DFT results

crystal, symmetry, system, method, result
WOF₃, "P2₁2₁2₁, No. 19", at T = 300 K, r²SCAN+U, κL along a 1.9 W/(m K); b-direction phonon thermal conductivity kph 2.9 W/(m K); LTC along the c-axis 2.5 W/(m K)
Be₃P₂, "P4₂/nmc, No. 137", at T = 300 K, r²SCAN, phonon thermal conductivity 18 W/(m K); κL (isotopically pure) 18 W/(m K); phonon thermal conductivity κph in grains of size 100 nm 11 W/(m K); lattice thermal diffusivity 7.5 mm²/s; constant-volume heat capacity 2.37 MJ/(m³ K); anharmonic phonon line width in % of frequency (heat-capacity-weighted average) 1.1
MnTaMoO₆, "P4₂nm, No. 102", at T = 600 K, r²SCAN+U, phonon thermal conductivity 2.6 W/(m K); κL (isotopically pure) 2.6 W/(m K); phonon thermal conductivity κph in grains of size 100 nm 2.3 W/(m K); lattice thermal diffusivity 0.78 mm²/s; constant-volume heat capacity 3.32 MJ/(m³ K); anharmonic phonon line width in % of frequency (heat-capacity-weighted average) 6.9
3R-GaSe, -, at T = 600 K, r²SCAN+rVV10, κL along a 11 W/(m K); b-direction phonon thermal conductivity kph 11 W/(m K); LTC along the c-axis 0.91 W/(m K)
CuU₃O₁₀, "P1̄, No. 2", at T = 600 K, r²SCAN, κL along a 2.2 W/(m K); b-direction phonon thermal conductivity kph 2.0 W/(m K); LTC along the c-axis 2.4 W/(m K)
AsSeI, "P2₁/c, No. 14", at T = 300 K, r²SCAN+rVV10, κL along a 0.54 W/(m K); b-direction phonon thermal conductivity kph 1.9 W/(m K); LTC along the c-axis 0.55 W/(m K)
Mg₂SnS₄, "Pnma, No. 62", at T = 600 K, r²SCAN, κL along a 1.1 W/(m K); b-direction phonon thermal conductivity kph 1.5 W/(m K); LTC along the c-axis 1.8 W/(m K)
monoclinic MnSb2S4, C2/m, at 300 K, r²SCAN+rVV10, b-direction phonon thermal conductivity kph 3.6 W/(m K)
spodiosite-type Ca₂(AsO₄)Cl, -, at T = 600 K, r²SCAN, phonon thermal conductivity 1.4 W/(m K); κL (isotopically pure) 1.4 W/(m K); phonon thermal conductivity κph in grains of size 100 nm 1.4 W/(m K); lattice thermal diffusivity 0.57 mm²/s; constant-volume heat capacity 2.49 MJ/(m³ K); anharmonic phonon line width in % of frequency (heat-capacity-weighted average) 6.0
Ca₃Mn₂Si₄O₁₄, "C2/c, No. 15", at T = 600 K, r²SCAN+U, κL along a 1.5 W/(m K); b-direction phonon thermal conductivity kph 1.7 W/(m K); LTC along the c-axis 1.2 W/(m K)
AlGeP, "P3m1, No. 156", at T = 600 K, r²SCAN, phonon thermal conductivity 21 W/(m K); κL (isotopically pure) 22 W/(m K); phonon thermal conductivity κph in grains of size 100 nm 11 W/(m K); lattice thermal diffusivity 11 mm²/s; constant-volume heat capacity 1.86 MJ/(m³ K); anharmonic phonon line width in % of frequency (heat-capacity-weighted average) 0.85
CaY₂S₄, "Pnma, No. 62", at T = 300 K, r²SCAN, κL along a 2.9 W/(m K); b-direction phonon thermal conductivity kph 5.1 W/(m K); LTC along the c-axis 2.5 W/(m K)
BaCrAsO6, P312, at 300 K, r²SCAN+U, κL along a 5.8 W/(m K); b-direction phonon thermal conductivity kph 5.8 W/(m K); LTC along the c-axis 3.0 W/(m K)
KYSiS₄, "P2₁, No. 4", at T = 300 K, r²SCAN, κL along a 1.5 W/(m K); b-direction phonon thermal conductivity kph 1.4 W/(m K); LTC along the c-axis 0.65 W/(m K)
Ba4Au2AsP, P2/m, at 300 K, r²SCAN+rVV10, phonon thermal conductivity 1.3 W/(m K); κL (isotopically pure) 1.3 W/(m K); phonon thermal conductivity κph in grains of size 100 nm 1.1 W/(m K); lattice thermal diffusivity 1.2 mm²/s; constant-volume heat capacity 1.12 MJ/(m³ K); anharmonic phonon line width in % of frequency (heat-capacity-weighted average) 2.8
Sr₃Fe₂O₅, "Immm, No. 71", at T = 300 K, r²SCAN+U, κL along a 4.5 W/(m K); b-direction phonon thermal conductivity kph 6.8 W/(m K); LTC along the c-axis 5.2 W/(m K)